First-principles data

Within r²SCAN with spin–orbit coupling, mobile electrons in Ta3LaO9 (space group C2/m, no. 12) is found to have a thermoelectric power at 900 K and a carrier density of 1e+18 cm⁻³ of -651 μV/K, a thermoelectric power at 900 K and a carrier density of 1e+19 cm⁻³ of -453 μV/K, a thermoelectric power at 900 K and a carrier density of 1e+20 cm⁻³ of -257 μV/K and a thermoelectric power at 900 K and a carrier density of 1e+21 cm⁻³ of -85 μV/K.

Within r²SCAN with spin–orbit coupling, mobile electrons in antiperovskite BiCa3N (space group Pm-3m, no. 221) (remark: The undoped crystal's own electrons and holes change the coefficient by 10 μV/K or more up to 10¹⁸ per cm³ at 600 K and up to 10¹⁹ at 900 K, and the second set's often at heavier doping and lower temperature too. Those values, of which some even have their sign reversed, hang on the gap, and on giving electrons and holes the same relaxation time. r2SCAN usually makes a gap too narrow. HSE06 gives these bands a gap of 0.63 eV) is found to have a thermoelectric power at 900 K and a carrier density of 1e+18 cm⁻³ of 6 μV/K, a thermoelectric power at 900 K and a carrier density of 1e+19 cm⁻³ of -277 μV/K, a thermoelectric power at 900 K and a carrier density of 1e+20 cm⁻³ of -188 μV/K and a thermoelectric power at 900 K and a carrier density of 1e+21 cm⁻³ of -68 μV/K.

Hole transport in AlScF6 (space group Fm-3m, no. 225) was studied in HSE06 with spin–orbit coupling, where its thermoelectric power at 900 K and a carrier density of 1e+18 cm⁻³ equals 893 μV/K, its thermoelectric power at 900 K and a carrier density of 1e+19 cm⁻³ equals 695 μV/K, its thermoelectric power at 900 K and a carrier density of 1e+20 cm⁻³ equals 497 μV/K and its thermoelectric power at 900 K and a carrier density of 1e+21 cm⁻³ equals 298 μV/K.

Mobile electrons in HfSc2S5 (space group Cmcm, no. 63) was studied in HSE06 with spin–orbit coupling, where its thermoelectric power at 900 K and a carrier density of 1e+18 cm⁻³ equals -729 μV/K, its thermoelectric power at 900 K and a carrier density of 1e+19 cm⁻³ equals -531 μV/K, its thermoelectric power at 900 K and a carrier density of 1e+20 cm⁻³ equals -338 μV/K and its thermoelectric power at 900 K and a carrier density of 1e+21 cm⁻³ equals -171 μV/K.

Within HSE06 with spin–orbit coupling, mobile electrons in Ga2Sr3P4 (space group Pnnm, no. 58) is found to have a thermoelectric power at 900 K and a carrier density of 1e+18 cm⁻³ of -606 μV/K, a thermoelectric power at 900 K and a carrier density of 1e+19 cm⁻³ of -411 μV/K, a thermoelectric power at 900 K and a carrier density of 1e+20 cm⁻³ of -215 μV/K and a thermoelectric power at 900 K and a carrier density of 1e+21 cm⁻³ of -42 μV/K.

Mobile electrons in clinopyroxene zinc metasilicate (space group C2/c, no. 15) was studied in r²SCAN with spin–orbit coupling, where its thermoelectric power at 900 K and a carrier density of 1e+18 cm⁻³ equals -528 μV/K, its thermoelectric power at 900 K and a carrier density of 1e+19 cm⁻³ equals -331 μV/K and its thermoelectric power at 900 K and a carrier density of 1e+20 cm⁻³ equals -150 μV/K.

Within r²SCAN with spin–orbit coupling, mobile electrons in TaInSr2O6 (space group C2/m, no. 12) is found to have a thermoelectric power at 900 K and a carrier density of 1e+18 cm⁻³ of -649 μV/K, a thermoelectric power at 900 K and a carrier density of 1e+19 cm⁻³ of -452 μV/K, a thermoelectric power at 900 K and a carrier density of 1e+20 cm⁻³ of -265 μV/K and a thermoelectric power at 900 K and a carrier density of 1e+21 cm⁻³ of -132 μV/K.

Mobile electrons in AlLa3S6 (space group Cmc2_1, no. 36) was studied in r²SCAN with spin–orbit coupling, where its thermoelectric power at 900 K and a carrier density of 1e+18 cm⁻³ equals -682 μV/K, its thermoelectric power at 900 K and a carrier density of 1e+19 cm⁻³ equals -484 μV/K, its thermoelectric power at 900 K and a carrier density of 1e+20 cm⁻³ equals -287 μV/K and its thermoelectric power at 900 K and a carrier density of 1e+21 cm⁻³ equals -102 μV/K.

Hole transport in BiTeO4 (space group Cc, no. 9) was studied in HSE06 with spin–orbit coupling, where its thermoelectric power at 900 K and a carrier density of 1e+18 cm⁻³ equals 774 μV/K, its thermoelectric power at 900 K and a carrier density of 1e+19 cm⁻³ equals 576 μV/K, its thermoelectric power at 900 K and a carrier density of 1e+20 cm⁻³ equals 378 μV/K and its thermoelectric power at 900 K and a carrier density of 1e+21 cm⁻³ equals 183 μV/K.

Within r²SCAN with spin–orbit coupling, mobile electrons in AuLaBaSe2S (space group Cmcm, no. 63) is found to have a thermoelectric power at 900 K and a carrier density of 1e+18 cm⁻³ of -670 μV/K, a thermoelectric power at 900 K and a carrier density of 1e+19 cm⁻³ of -473 μV/K, a thermoelectric power at 900 K and a carrier density of 1e+20 cm⁻³ of -278 μV/K and a thermoelectric power at 900 K and a carrier density of 1e+21 cm⁻³ of -109 μV/K.

Within r²SCAN with spin–orbit coupling, mobile electrons in ScBi3O6 (space group R-3, no. 148) is found to have a thermoelectric power at 900 K and a carrier density of 1e+18 cm⁻³ of -728 μV/K, a thermoelectric power at 900 K and a carrier density of 1e+19 cm⁻³ of -530 μV/K, a thermoelectric power at 900 K and a carrier density of 1e+20 cm⁻³ of -333 μV/K and a thermoelectric power at 900 K and a carrier density of 1e+21 cm⁻³ of -143 μV/K.

Within r²SCAN with spin–orbit coupling, mobile electrons in PtZnF6 (space group R-3, no. 148) is found to have a thermoelectric power at 900 K and a carrier density of 1e+18 cm⁻³ of -832 μV/K, a thermoelectric power at 900 K and a carrier density of 1e+19 cm⁻³ of -634 μV/K, a thermoelectric power at 900 K and a carrier density of 1e+20 cm⁻³ of -435 μV/K and a thermoelectric power at 900 K and a carrier density of 1e+21 cm⁻³ of -238 μV/K.

Hole transport in RuTe2 (ruthenium ditelluride) (space group Pa-3, no. 205) was studied in r²SCAN with spin–orbit coupling (remark: The undoped crystal's own electrons and holes change the coefficient by 10 μV/K or more up to 10¹⁸ per cm³ at 300 K, up to 10²⁰ at 600 K and up to 10²¹ at 900 K, and the second set's often at heavier doping and lower temperature too. Those values, of which some even have their sign reversed, hang on the gap, and on giving electrons and holes the same relaxation time. r2SCAN usually makes a gap too narrow. HSE06 gives these bands a gap of 0.72 eV), where its thermoelectric power at 900 K and a carrier density of 1e+18 cm⁻³ equals -118 μV/K, its thermoelectric power at 900 K and a carrier density of 1e+19 cm⁻³ equals -112 μV/K, its thermoelectric power at 900 K and a carrier density of 1e+20 cm⁻³ equals 14 μV/K and its thermoelectric power at 900 K and a carrier density of 1e+21 cm⁻³ equals 266 μV/K.

Within r²SCAN with spin–orbit coupling, mobile electrons in TlH5P2O8 (space group C2/c, no. 15) is found to have a thermoelectric power at 900 K and a carrier density of 1e+18 cm⁻³ of -757 μV/K, a thermoelectric power at 900 K and a carrier density of 1e+19 cm⁻³ of -559 μV/K, a thermoelectric power at 900 K and a carrier density of 1e+20 cm⁻³ of -360 μV/K and a thermoelectric power at 900 K and a carrier density of 1e+21 cm⁻³ of -161 μV/K.

Within r²SCAN with spin–orbit coupling, electrons in Hf3Pt4Bi2Sb2 (space group I-42m) (remark: The undoped crystal's own electrons and holes change the coefficient by 10 μV/K or more up to 10¹⁸ per cm³ at 600 K and up to 10¹⁹ at 900 K, and the second set's often at heavier doping and lower temperature too. Those values hang on the gap, and on giving electrons and holes the same relaxation time. HSE06 gives these bands a gap of 0.71 eV) is found to have a thermoelectric power at 900 K and a carrier density of 1e+18 cm⁻³ of -144 μV/K, a thermoelectric power at 900 K and a carrier density of 1e+19 cm⁻³ of -291 μV/K, a thermoelectric power at 900 K and a carrier density of 1e+20 cm⁻³ of -164 μV/K and a thermoelectric power at 900 K and a carrier density of 1e+21 cm⁻³ of -94 μV/K.

Within r²SCAN with spin–orbit coupling, hole transport in AgCaSb (space group Pnma, no. 62) (remark: The undoped crystal's own electrons and holes change the coefficient by 10 μV/K or more up to 10¹⁸ per cm³ at 300 K, up to 10¹⁹ at 600 K and up to 10¹⁹ at 900 K, and the second set's often at heavier doping and lower temperature too. Those values hang on the gap, and on giving electrons and holes the same relaxation time. r2SCAN usually makes a gap too narrow. HSE06 gives these bands a gap of 0.33 eV) is found to have a thermoelectric power at 900 K and a carrier density of 1e+18 cm⁻³ of 13 μV/K, a thermoelectric power at 900 K and a carrier density of 1e+19 cm⁻³ of 50 μV/K and a thermoelectric power at 900 K and a carrier density of 1e+20 cm⁻³ of 107 μV/K.

Within r²SCAN with spin–orbit coupling, mobile electrons in Cu3KSe2 (space group C2/m, no. 12) (remark: The undoped crystal's own electrons and holes change the coefficient by 10 μV/K or more up to 10¹⁸ per cm³ at 600 K and up to 10¹⁹ at 900 K, and the second set's often at heavier doping and lower temperature too. Those values hang on the gap, and on giving electrons and holes the same relaxation time. r2SCAN usually makes a gap too narrow. HSE06 gives these bands a gap of 1.02 eV) is found to have a thermoelectric power at 900 K and a carrier density of 1e+18 cm⁻³ of -127 μV/K, a thermoelectric power at 900 K and a carrier density of 1e+19 cm⁻³ of -184 μV/K and a thermoelectric power at 900 K and a carrier density of 1e+20 cm⁻³ of -116 μV/K.

Electrons in Zn2SnSiAs4 (space group I-42m) was studied in HSE06 with spin–orbit coupling, where its thermoelectric power at 900 K and a carrier density of 1e+18 cm⁻³ equals -419 μV/K, its thermoelectric power at 900 K and a carrier density of 1e+19 cm⁻³ equals -310 μV/K and its thermoelectric power at 900 K and a carrier density of 1e+20 cm⁻³ equals -145 μV/K.

Hole transport in TmCsS2 (space group R-3m, no. 166) was studied in DFT-HSE06, where its thermoelectric power at 900 K and a carrier density of 1e+18 cm⁻³ equals 741 μV/K, its thermoelectric power at 900 K and a carrier density of 1e+19 cm⁻³ equals 543 μV/K, its thermoelectric power at 900 K and a carrier density of 1e+20 cm⁻³ equals 348 μV/K and its thermoelectric power at 900 K and a carrier density of 1e+21 cm⁻³ equals 175 μV/K.

Within HSE06 with spin–orbit coupling, mobile electrons in Sr2NH (strontium nitride hydride) (space group R-3m, no. 166) is found to have a thermoelectric power at 900 K and a carrier density of 1e+18 cm⁻³ of -700 μV/K, a thermoelectric power at 900 K and a carrier density of 1e+19 cm⁻³ of -502 μV/K, a thermoelectric power at 900 K and a carrier density of 1e+20 cm⁻³ of -307 μV/K and a thermoelectric power at 900 K and a carrier density of 1e+21 cm⁻³ of -137 μV/K.

Mobile electrons in Li2C6H4O8S2·2H2O (space group P-1, no. 2) was studied in r²SCAN with spin–orbit coupling (remark: The electrons are so heavy that they may hop rather than move in bands, which the calculation assumes), where its thermoelectric power at 900 K and a carrier density of 1e+18 cm⁻³ equals -755 μV/K, its thermoelectric power at 900 K and a carrier density of 1e+19 cm⁻³ equals -556 μV/K, its thermoelectric power at 900 K and a carrier density of 1e+20 cm⁻³ equals -357 μV/K and its thermoelectric power at 900 K and a carrier density of 1e+21 cm⁻³ equals -150 μV/K.

Within HSE06 with spin–orbit coupling, hole transport in Lu2Sr3O6 (space group I4/mmm, no. 139) is found to have a thermoelectric power at 900 K and a carrier density of 1e+18 cm⁻³ of 795 μV/K, a thermoelectric power at 900 K and a carrier density of 1e+19 cm⁻³ of 597 μV/K, a thermoelectric power at 900 K and a carrier density of 1e+20 cm⁻³ of 400 μV/K and a thermoelectric power at 900 K and a carrier density of 1e+21 cm⁻³ of 217 μV/K.

Hole transport in In4B6O15 (space group R3, no. 146) was studied in r²SCAN with spin–orbit coupling, where its thermoelectric power at 900 K and a carrier density of 1e+18 cm⁻³ equals 757 μV/K, its thermoelectric power at 900 K and a carrier density of 1e+19 cm⁻³ equals 559 μV/K, its thermoelectric power at 900 K and a carrier density of 1e+20 cm⁻³ equals 360 μV/K and its thermoelectric power at 900 K and a carrier density of 1e+21 cm⁻³ equals 156 μV/K.

Within r²SCAN with spin–orbit coupling, holes in hexagonal LaCl3 (space group P63/m) is found to have a thermoelectric power at 900 K and a carrier density of 1e+18 cm⁻³ of 831 μV/K, a thermoelectric power at 900 K and a carrier density of 1e+19 cm⁻³ of 633 μV/K, a thermoelectric power at 900 K and a carrier density of 1e+20 cm⁻³ of 435 μV/K and a thermoelectric power at 900 K and a carrier density of 1e+21 cm⁻³ of 239 μV/K.